Calculated properties

[WC] ScAlN2 in P3m1, trigonal: unit cell volume = 49.30 Å³, number of formula units Z = 1
[PET-OMat-S (machine-learned potential)] Ir3Fe in P63/mmc (remark: not the ground state): unit cell volume (8 atoms) = 111.0 Å³, volume per atom = 13.87 Å³
[r2SCAN] FeCo3 in P4/mmm, tetragonal: unit cell volume = 44.76 Å³, number of formula units Z = 1
[PET-OMat-S (machine-learned potential)] In2Al2AsSb3 in Imm2, orthorhombic: unit cell volume = 416.1 Å³, number of atoms in the cell = 16, volume per atom = 26.00 Å³
[r²SCAN+SOC] Sb2Te2Se in Immm, orthorhombic: unit cell volume (Z = 2) = 317.8 Å³
[PBEsol] WTeO6 in P4cc, tetragonal: unit cell volume (16 atoms) = 211.2 Å³
[r2SCAN] Ga2AlN3 in Imm2, orthorhombic: unit cell volume (12 atoms) = 132.6 Å³, volume per atom = 11.05 Å³
[r²SCAN+rVV10] Fr4KP4 in Cm, monoclinic: unit cell volume (Z = 2) = 660.1 Å³
[HSE06] RaCd2As2 in P-3m1, trigonal: unit cell volume = 144.1 Å³, number of atoms in the cell = 5
[r2SCAN] In5PAs4 in Imm2, orthorhombic: unit cell volume = 558.5 Å³, number of atoms in the cell = 20
[PBEsol] Ir3Ni2 in C2/m, monoclinic: unit cell volume = 126.6 Å³, number of atoms in the cell = 10
[HISS] HfZrAsP in P-6m2: unit cell volume = 150.4 Å³, number of formula units Z = 2